Computed values

- Zn4Se3S (R3m), V_Zn^{0} defect, 3a position, fractional coordinates 0, 0, 0.25, zinc-rich environment: r2SCAN meta-GGA formation enthalpy 3.63 eV
- BaMn2O9P2 (C2), V_O^{0} defect, Wyckoff position 2b (0, 0.68, 0.5), in the O-rich limit: r2SCAN+U formation enthalpy 0.84 eV
- CaLaAuCu (F-43m), neutral La-on-Au antisite, 32-atom cell, from the pure elements: r2SCAN meta-GGA formation enthalpy 3.05 eV
- Ir7V (Fm-3m), O_i^{0} defect, supercell size: 32 atoms, chemical potential limit: Ir-rich: HSE06 hybrid DFT (remark: doubtful: it includes the strain energy of another functional's geometry) formation enthalpy 0.54 eV
- Al2CuAgO4 (P-6m2), V_O^{0} defect, at (0, 0, 0.18), Wyckoff 2g, in the O-rich regime: r2SCAN meta-GGA formation enthalpy 5.20 eV
- Ga3Pt9B4 (P-62c), V_Pt^{0} defect, Wyckoff position 12i (0.18, 0.73, 0.02), Pt-rich limit: r2SCAN meta-GGA formation enthalpy 1.44 eV
- Sc5AsS4 (Immm), neutral As vacancy, As-rich: r2SCAN meta-GGA formation enthalpy 3.38 eV
- ZnAg2SiO4 (Pc), V_Ag^{0} defect, 2a position, fractional coordinates 0.22, 0.3, 0.74, silver-rich environment: r2SCAN meta-GGA formation enthalpy 1.10 eV
- Al2Zn2La (I4/mmm), Zn_La^{0} defect, supercell size: 25 atoms, reference: pure elements: r2SCAN meta-GGA (remark: doubtful: it includes the strain energy of another functional's geometry) formation enthalpy 3.99 eV
- Ba3SrMg4 (P4/mmm), neutral H interstitial, 32-atom cell, from the pure elements: DFT (PBEsol) formation enthalpy -0.53 eV
- Ruddlesden-Popper distrontium titanate (I4/mmm), V_Ti^{0} defect, titanium chemical potential at its upper limit: r2SCAN meta-GGA formation enthalpy 14.50 eV
- In2Pd4Mg3 (P-3m1), Pd_In^{0} defect, supercell size: 36 atoms, reference: pure elements: r2SCAN meta-GGA formation enthalpy 0.57 eV
- Au3Y2Ca2 (R-3m), V_Y^{0} defect, supercell size: 28 atoms, reference: pure elements: r2SCAN meta-GGA formation enthalpy 1.87 eV
- In2Ag2Te3S (C2), V_Te^{0} defect, tellurium chemical potential at its upper limit: r2SCAN+rVV10 formation enthalpy 2.02 eV
- CuAlTe2, neutral Al vacancy in a sheet, 36-atom cell, from the pure elements: r2SCAN+D3(BJ) (remark: doubtful) formation enthalpy 2.00 eV
- Sm2SCl4 (C2/c), V_Cl^{0} defect, Wyckoff position 8f (0.09, 0.4, 0.42), in the Cl-rich limit: r2SCAN meta-GGA formation enthalpy 4.34 eV
- AlMg2AgS4 (I-42m), V_Al^{0} defect, aluminum chemical potential at its upper limit: r2SCAN meta-GGA formation enthalpy 6.54 eV
- IrRu7O16 (Immm), V_O^{0} defect, 8l Wyckoff site, x = 0, y = 0.19, z = 0.37, oxygen-rich: r2SCAN meta-GGA formation enthalpy 3.95 eV
- AuMg2 (Pnma), V_Mg^{0} defect (site 1 of 2), supercell size: 24 atoms, chemical potential limit: Mg-rich: MACE-MPA-0 (machine-learned potential) formation enthalpy 1.08 eV
- CuZrF6·4H2O (P2_1/c), V_Cu^{0} defect, copper chemical potential at its upper limit: r2SCAN+rVV10 formation enthalpy 3.02 eV
- TaFe4Zn (F-43m), neutral Ta vacancy, 24-atom cell, from the pure elements: HSE06 hybrid DFT (remark: doubtful: it includes the strain energy of another functional's geometry) formation enthalpy 2.27 eV
- AuSiAs (P1), V_As^{0} defect, supercell size: 36 atoms, reference: pure elements: HSE06 hybrid DFT (remark: doubtful: it includes the strain energy of another functional's geometry) formation enthalpy 3.04 eV
- ZrTi2In5 (I4/mmm), neutral Ti vacancy, 32-atom cell, from the pure elements: r2SCAN+SOC (remark: doubtful: it includes the strain energy of another functional's geometry) formation enthalpy 1.10 eV
- inverse spinel magnesium orthostannate (Imma), V_Sn^{0} defect, tin chemical potential at its upper limit: r2SCAN meta-GGA formation enthalpy 10.94 eV
- Ag3LiBr4 (I-42m), V_Ag^{0} defect (site 2 of 2), supercell size: 32 atoms, reference: pure elements: HSE06 hybrid DFT (remark: doubtful: it includes the strain energy of another functional's geometry) formation enthalpy 1.97 eV
- AgAu4Ba2Si3 (P-4m2), Ag_Au^{0} defect (site 2 of 3), supercell size: 30 atoms, reference: pure elements: TM (remark: doubtful: it includes the strain energy of another functional's geometry) formation enthalpy 0.43 eV
- LaYPd6 (P4/mmm), neutral Y-on-Pd antisite (next to 8 Pd and 4 Y), 32-atom cell, from the pure elements: LAK (remark: doubtful: it includes the strain energy of another functional's geometry) formation enthalpy 1.67 eV
- Sc4PSe2S (P2/m), S_i^{0} defect, supercell size: 32 atoms, reference: pure elements: MACE-MPA-0 (machine-learned potential) formation enthalpy 2.15 eV
- tantalum(IV) chloride (TaCl4) (C2/m), V_Cl^{0} defect (site 1 of 3), supercell size: 40 atoms, chemical potential limit: Cl-rich: DFT (PBEsol) (remark: doubtful: it includes the strain energy of another functional's geometry) formation enthalpy 4.22 eV
- ZnPt4Sc2Si3 (P-4m2), Pt_i^{0} defect, supercell size: 30 atoms, reference: pure elements: vdW-DF3-opt2 (remark: doubtful: it includes the strain energy of another functional's geometry) formation enthalpy 0.24 eV
- Sr2FeCrAsO3 (P4/nmm), neutral O vacancy, site 2c at 0.25 0.25 0.57, O-rich: r2SCAN meta-GGA formation enthalpy 5.13 eV
- As5Te7I (P1), V_As^{0} defect (site 4 of 5), supercell size: 26 atoms, reference: pure elements: r2SCAN+rVV10 (remark: doubtful: it includes the strain energy of another functional's geometry) formation enthalpy 1.78 eV